{"formula": "Tl6O2Se", "sg": "P31m", "xc": "r2SCAN+rVV10 shifted to the HSE06 gap", "calculated onset above band gap [eV]": 0.59, "onset of direct absorption at 10 per μm [eV]": 1.74, "direct absorption at 589 nm [per μm]": 28, "efficiency of an ideal solar cell 0.5 μm thick by direct absorption [%]": 16.3}
{"formula": "YO2", "sg": "C2/m", "case": "on the lattice of LaO2", "xc": "GGA-PBEsol", "mean distance to the nearest neighbour [Å]": 2.045, "mean distance from the Y site to its 8 nearest neighbours [Å]": 2.517}